Mn2SbPSe6 (R3, rhombohedral) by rVV10 → unit cell volume (hexagonal axes, 30 atoms) 728.5 Å³